Q: What does r²SCAN give for YScMg3 (P-1)?
A: The energy above hull (E_hull) is 80 meV/atom, the atomisation energy per atom is 2.66 eV atom⁻¹, the electronic DOS g(E_F) is 0.79 per eV per atom, the bare linear specific-heat coefficient γ_b is 9.35 mJ/(mol K²) and the crystallographic density D_x is 2.75 g/cm^3.

Q: What does r2SCAN+U+rVV10 give for CsNiBr4 (C2/m)?
A: The energy above hull (E_hull) is 157 meV/atom, the electronic DOS g(E_F) is 0.27 per eV per atom, the bare linear specific-heat coefficient γ_b is 3.78 mJ/(mol K²) and the crystallographic density D_x is 4.46 g/cm^3.